Simulation summary

Formula & Symmetry & Method & Result \\
\hline
Na$_{2}$AlCrF$_{8}$ & Cmmm & DFT-HSE06 & calculated smallest valence-to-conduction band separation at the same k-point 5.21 eV \\
K$_{2}$SrNpBr$_{8}$ & P2/m & r2SCAN+rVV10 & calculated smallest valence-to-conduction band separation at the same k-point 1.43 eV; calculated SOC-corrected band gap 1.36 eV \\